Simulation summary

YInCl2, sheet, two layers, parallel, Cl over Cl
functional: PBE+D3(BJ)
a: 3.608 Å
mean nearest-neighbour distance: 2.744 Å
vertical height h between the lowest and highest atoms: 15.60 Å
interlayer separation d (center to center): 9.547 Å

LiCuZrI6 (P3, trigonal)
functional: r²SCAN+D4
net spin moment: 0.00 μ_B/atom

orthorhombic caesium dihydrogen arsenate
functional: r2SCAN
ΔH_f: -1.47 eV/atom

KNaCd2Bi2 (Amm2)
functional: r2SCAN
calculated density: 5.80 g cm⁻³
energy relative to competing phases: 48 meV/atom
E_coh: 1.78 eV/atom
D(E_F): 0.021 per eV per atom